Computed values

crystal  space group  theory  result
LaSc3Te6  No. 11  HSE06  unit cell volume (20 atoms) 602.4 Å³
Ta2FeCoNi4  No. 65  BEEF-vdW  unit cell volume (Z = 2) 200.5 Å³
Sr3Sc2O5Te  No. 123  HSE06  unit cell volume (Z = 1) 191.0 Å³
NbRuMo2  Imm2  r²SCAN  unit cell volume 125.5 Å³; number of atoms in the cell 8
InGa5Sb3Bi3  No. 25  r²SCAN  unit cell volume 377.6 Å³; number of formula units Z 1
half-Heusler LiMgBi  F-43m  r²SCAN+rVV10  unit cell volume 306.4 Å³; number of formula units Z 4; volume per atom 25.53 Å³
Zr3Te2S4  No. 156  r²SCAN+rVV10  unit cell volume 229.5 Å³; number of formula units Z 1
Mg2HgSe3  No. 119  r²SCAN+rVV10  unit cell volume 323.2 Å³; number of formula units Z 2
ordered Hf0.25Zr0.75TaN  No. 107  r²SCAN  unit cell volume 345.0 Å³; number of atoms in the cell 24
cubic boron monoarsenide  No. 216  HSE06  unit cell volume 108.6 Å³; number of atoms in the cell 8; volume per atom 13.58 Å³
Hf2RhHg3  No. 99  PBEsol  unit cell volume 116.9 Å³; number of atoms in the cell 6
BiS2 (bismuth disulfide)  No. 12  r²SCAN+rVV10  unit cell volume 576.5 Å³; number of formula units Z 8